Computed values

When Sn$_{3}$Bi$_{2}$Te$_{6}$ (R-3m) is calculated with r2SCAN+rVV10, the shear modulus G is 23 GPa and the E is 58 GPa.
When LaTiTaO6 (Pna21) is calculated with r2SCAN, the C11 is 256 GPa, the C12 is 141 GPa, the C13 is 85.1 GPa, the C22 is 291 GPa, the C23 is 128 GPa and the C33 is 369 GPa.
When PbCs$_{2}$Cl$_{4}$ (C2/m) is calculated with r2SCAN (remark: doubtful), the m$_{e}$* is 0.85 m₀.
When pyrite-type SiN$_{2}$ (-2.4% uniaxial strain along [001]) is calculated with mBEEF, the mean atomic volume is 7 Å³ per atom.
When C$_{17}$H$_{22}$N$_{2}$O$_{2}$ (P1) is calculated with r2SCAN+rVV10, the pressure coefficient of the band gap dE_g/dP is -1.9 meV/GPa, the calculated band gap volume deformation potential is 0.03 eV, the calculated rate of change of the minimum vertical gap with the natural logarithm of volume is -0.82 eV and the bulk modulus under hydrostatic loading is 15.5 GPa.
When AlCuPd$_{14}$ (Amm2) is calculated with r2SCAN, the magnetic polarization J is 0.16 T and the P(E$_{F}$) is -56 %.
We ran r2SCAN on YB3O6 (Ibam) (remark: has imaginary modes; without LO-TO splitting) and found that its top zone-centre optical mode is 1419 cm-1.
When AgPdSc$_{2}$ (P4/mmm) is calculated with HSE06, the calculated E$_{g}$ is 0.0 eV.
We ran r2SCAN+SOC on LiBrCl4 (P-1) and found that its spin splitting ΔE$_{VB}$ is 0.00 meV, its α (VB spin splitting) is 0.00 eV Å, its conduction-band spin splitting is 0.00 meV and its spin-splitting coefficient α for conduction electrons is 0.00 eV Å.
We ran r2SCAN on Gd2Al3Ge4 (Cmce) and found that its total magnetic moment per atom is 1.6 μB per atom.
We ran MACE-MPA-0 (machine-learned potential) on trigonal Mg₆SSeTe₄ (P3m1, no. 156) and found that its elastic modulus C$_{44}$ is 11.47 GPa, its Voigt-Reuss-Hill Poisson ratio ν$_{VRH}$ is 0.350, its longitudinal wave velocity of the polycrystalline aggregate is 4.191 km/s, its speed of sound (shear waves, polycrystal) is 2.013 km/s and its elastic Debye temperature θ$_{D}$ is 213.9 K.
We ran r2SCAN+rVV10 on ThTe$_{3}$ (P2$_{1}$/m) (at 600 K) and found that its median group velocity v$_{g}$ of the heat carriers in the direction of maximum thermal conductivity is 1.2 km/s and its median relaxation time τ of the heat carriers in the direction of maximum thermal conductivity is 9.0 ps.
When electrons in CuCaAsO$_{4}$ (Imma) is calculated with HSE06+SOC, the maximum PF/τ at room temperature is 3.7 ×10¹⁰ W/(m K² s), the maximum PF/τ at 600 K is 10 ×10¹⁰ W/(m K² s) and the maximum PF/τ at 900 K is 18 ×10¹⁰ W/(m K² s).
When a substitutional Cr impurity at the Al site in Al$_{7}$BN$_{8}$ (Cm) (site 4b at 0.34 0.24 0.17) is calculated with HSE06, the (0/−1) CTL above the VBM is 3.38 eV, the (0/−1) CTL below the CBM is 1.68 eV, the (−1/−2) CTL above the VBM is 4.50 eV and the (−1/−2) CTL below the CBM is 0.55 eV.
When Cu$_{2}$CeLiP$_{2}$ (P-3m1) is calculated with r2SCAN, the EFG V$_{zz}$ (Li) is 0.02 ×10²¹ V/m², the EFG V$_{zz}$ (Cu) is 3.10 ×10²¹ V/m², the asymmetry parameter of the electric field gradient at Cu is 0.00, the magnitude of the Cu quadrupole coupling constant is 16.5 MHz, the highest Cu NQR frequency is 8.26 MHz and the EFG V$_{zz}$ (P) is 0.19 ×10²¹ V/m².
We ran r2SCAN+rVV10 on amorphous silicon magnesium oxynitride (Mg/(Si+Mg) = 0.27, N/(N+O) = 0.73) (remark: a learned potential made the glass; this method failed its lab check; its conductivities tend to be low) and found that its κ$_{AF}$(600 K) is 1.62 W/(m·K).
When NiCu$_{2}$K$_{3}$F$_{9}$ (C2) is calculated with r2SCAN+U, the mean atomic volume is 13 Å³ per atom.
We ran r2SCAN on Cs2Al2Si3O10 (Fdd2) and found that its bulk-to-shear modulus ratio is 1.32, its longitudinal elastic wave velocity (v$_{l}$) is 4.32 km/s, its v$_{t}$ is 2.65 km/s, its v$_{m}$ is 2.93 km/s, its T$_{D}$ is 343 K and its κ$_{ph}$,min is 0.83 W/(m·K).
We ran r2SCAN on Al$_{3}$AgSr$_{3}$ (C2/m) and found that its avg. Bader charge (Sr) is 1.28 e, its avg. Bader charge (Ag) is -1.30 e and its avg. Bader charge (Al) is -0.85 e.
We ran r2SCAN+rVV10 with HSE06 band edges on Al on In's site in CuAu-ordered InAlAs2 (P-4m2) (in the growth that favours it most) and found that its E$_{form}$ (E$_{F}$ at midgap) is 0.00 eV.
We ran r2SCAN+rVV10 with HSE06 band edges on a substitutional Mg impurity at the Y site in AuYS$_{2}$ (R-3m) (in the growth that favours it most) and found that its formation energy (charge 0, Fermi level at VBM) is 1.38 eV and its formation energy (charge -1, Fermi level at VBM) is 1.46 eV.
When Mo$_{2}$TbKO$_{8}$ (Pbcn) is calculated with r2SCAN shifted to the HSE06 gap, the refractive index at 589 nm for light polarized along a is 2.00, the b-axis refractive index at 589 nm is 1.99 and the n (E ∥ c, λ = 589 nm) is 1.98.
When Cr$_{2}$W$_{2}$V$_{5}$ (P-1) is calculated with r2SCAN, the C11 is 282 GPa, the C12 is 123 GPa, the C13 is 164 GPa, the C22 is 252 GPa, the C23 is 93.5 GPa and the C33 is 258 GPa.
We ran r2SCAN on SrSiO$_{3}$ (Pna2$_{1}$) and found that its C11 is 116 GPa, its C12 is 54.0 GPa, its C13 is 33.4 GPa, its C22 is 117 GPa, its C23 is 36.7 GPa and its C33 is 93.5 GPa.